Formula & Space group & System & Functional & Remark & Result \\
\hline
CsInNbCl₆ & C2/c & - & r2SCAN+rVV10 & - & opposite-spin valence band edge below the VBM 1.27 eV; conduction band edge splitting ΔEc between spin channels 0.47 eV \\
Cr₂SiO₅ & I4₁/amd & - & r²SCAN & - & shear elastic modulus 114 GPa; E-modulus 289 GPa \\
Na₂GeO₂(OH)₂·5H₂O & P2₁ & - & r2SCAN+rVV10 & - & E_hull 0.0 meV atom⁻¹; atomization energy per atom 3.81 eV atom⁻¹; ρ_calc 2.21 g/cm3 \\
DyRuSi & Pnma & - & r²SCAN & - & average QTAIM atomic volume of Dy 15.8 Å3; average QTAIM atomic volume of Ru 20.8 Å3; average QTAIM atomic volume of Si 16.6 Å3 \\
Ta₃AuN & Cmcm & - & r²SCAN & - & mean ε2 over 800–2500 nm (interband only, no Drude term) 39 \\
Ti₆Os₇Al₁₆ & Fm-3m & - & r²SCAN & - & first-neighbor distance r(Os–Al) 2.48 Å; first-neighbor distance r(Ti–Al) 2.79 Å \\
Mg8Ga15AlSi8As32 & I-4 & (110) surface & r²SCAN & - & E_surf 0.72 J m-2 \\
CsInUBr₆ & P-31c & - & r2SCAN+U shifted to the HSE06 gap & - & calculated optical absorption onset relative to Eg 0.03 eV; direct-transition absorption onset at α = 10 × 10⁴ cm⁻¹ 4.01 eV; linear absorption coefficient (direct transitions, 589 nm) 0.00 per μm; theoretical maximum power conversion efficiency of a 0.5 μm thick solar cell from direct absorption 7.1 % \\
Ti₃ZnN & Cmcm & - & r²SCAN & - & stiffness coefficient c11 331 GPa; stiffness coefficient c12 101 GPa; stiffness coefficient c13 88.9 GPa; stiffness coefficient c22 244 GPa; stiffness coefficient c23 89.1 GPa; stiffness coefficient c33 320 GPa \\
KCdICl2 & Cmcm & - & r2SCAN+rVV10 & - & E_hull 54 meV atom⁻¹; atomization energy per atom 2.79 eV atom⁻¹; ρ_calc 3.80 g/cm3; E_form (SOC) -1.523 eV atom⁻¹ \\
La₅Ru₂Zn & Fmmm & neutral vacant Zn site, 32 atoms/cell & r²SCAN & - & average outward breathing displacement of the defect's nearest neighbours 0.054 Å; displacement d_max of the most displaced host atom 0.205 Å \\
Zr2Pd2InSb & I-42d & electrons & HSE06 + spin-orbit coupling & - & thermoelectric power at 900 K and a carrier density of 1e+18 cm⁻³ -222 uV/K; thermoelectric power at 900 K and a carrier density of 1e+19 cm⁻³ -378 uV/K; thermoelectric power at 900 K and a carrier density of 1e+20 cm⁻³ -281 uV/K; thermoelectric power at 900 K and a carrier density of 1e+21 cm⁻³ -109 uV/K \\
Mg₂Rh₃Ge₂ & R3m & - & r²SCAN & - & ε′(633 nm) -5.2; imaginary part of the dielectric function at 633 nm 20 \\
TiW₂Ni & P4/mmm & - & r²SCAN & - & formation energy -0.16 eV atom⁻¹ \\
CH₆Cl₆N₃Sb & P2₁/c & - & r2SCAN+rVV10 & - & electric field gradient Vzz at C 2.64 ×10²¹ V/m²; C quadrupolar asymmetry parameter ηQ 0.04 \\
AgNa2Cl3 & P-3m1 & - & HSE06 & - & softest optical mode frequency at q = 0 (negative if unstable) 58.68 cm^-1 \\
MgScPt₄Ga₂ & Amm2 & in the MgScPt₄Si₂ lattice & r²SCAN & - & average nearest-neighbor distance ⟨dNN⟩ 2.557 Å; average distance from the Ga site to its first coordination shell 2.579 Å \\
Li2AgF6 & P42/mnm & - & r²SCAN & - & bulk modulus B 50 GPa \\
tricalcium aluminate & I4/mmm & - & MACE-MPA-0 (machine-learned potential) & - & stiffness matrix element C44 80.04 GPa; Hill-averaged Poisson ratio 0.261 \\
VPdTe₄ & Cm & ultrathin sheet, thickness 1 layer & rVV10 & - & total magnetic moment per atom 0.15 Bohr magnetons per atom \\
SrZr(PO₄)₂ & C2/m & - & r²SCAN & has imaginary modes & most negative phonon frequency -59 cm^-1; highest phonon frequency ω_max 1208 cm^-1; maximum ωLO(Γ) 1207 cm^-1 \\
Nd₃Ir₄Sn₁₃ & Pm-3n & recoil-free γ-ray resonance absorption by tin-119 & r²SCAN & - & average Mössbauer isomer shift (IS) referenced to CaSnO₃ or SnO₂ 2.06 mm/s \\
EuPdIn₄ & Cmcm & - & r²SCAN & - & stiffness coefficient c44 26.6 GPa; stiffness coefficient c55 45.4 GPa; stiffness coefficient c66 27.7 GPa \\
Nb₂Se₃(10-1)/Ta₂O₅(111) & - & - & r2SCAN+rVV10 & - & smallest cross-interface atomic separation 2.30 Å; interface dipole barrier -0.18 eV \\
MgZnSn₂Sb₄ & I-4 & superlattice period 1 + 1 & SevenNet-0 (machine-learned potential) & - & formation energy -0.10 eV atom⁻¹ \\
Y6RhBi2 & P-62m & - & r2SCAN+rVV10 & - & Rh local moment 0.16 μB; Bi local moment -0.03 μB \\
BaCu₁₄O₈ & P3₁21 & - & r2SCAN+U & - & atomic volume 14.0 Å³/atom \\
Y₂RuAu & Fm-3m & - & r²SCAN & - & interband imaginary permittivity ε″ at 3 eV 11; interband imaginary permittivity ε″ at 5 eV 8.8 \\
Hf₂ZrNi₂ & P4/mbm & - & r²SCAN & - & closest Ni–Ni contact distance 2.58 Å; first-neighbor distance r(Hf–Ni) 2.68 Å; first-neighbor distance r(Zr–Ni) 2.89 Å \\
YRu₂Zn₂B & P4/mmm & - & r²SCAN & metallic, and in good metals electrons carry most of the heat & K/μ 2.17; longitudinal elastic wave velocity (vl) 5.64 km/s; shear wave velocity 3.01 km/s; average sound velocity 3.37 km/s; ΘD 403 K; κL,min 1.0 W/(m·K) \\
Al₃NP₂ & P3m1 & at 10 GPa & B3PW91 & - & calculated E_gap 1.48 eV \\
RbNbS3 & Cmc21 & - & r2SCAN+rVV10 & - & average QTAIM charge of Rb 0.85 e; average QTAIM charge of Nb 1.95 e; average QTAIM charge of S -0.93 e \\